DFT results

compound & symmetry & system & functional & γ [mJ/(mol K²)] \\
\hline
Co1 Hf3 Sb2 Zr3 & P-62m & - & PBEsol+DMFT & 17.037 \\
Fe5 Ti4 Zr1 & P4/mmm & (110) face, 4.2 Å film & PBEsol+DMFT & 78.98 \\
La1 Mg1 Ni2 P2 & P-3m1 & -1% biaxial strain in the (11-20) plane & PBEsol+DMFT & 7.968 \\
C1 Hf1 Ru3 & R-3m & - & PBEsol+DMFT & 4.295 \\
Ba1 Ni1 Sb1 Sn1 & Cmcm & - & PBEsol+DMFT & 4.564 \\
C2 Hf1 Ti2 & P3m1 & - & PBEsol+DMFT & 3.795 \\
Ba4 Bi1 Ni1 O8 & Cmmm & +4.5% uniaxial strain along [001], other dimensions held & PBEsol+DMFT & 17.42 \\
ε-Co$_{3}$N & - & -1.5% biaxial strain in the (11-20) plane, other dimensions held & PBEsol+DMFT & 38.708 \\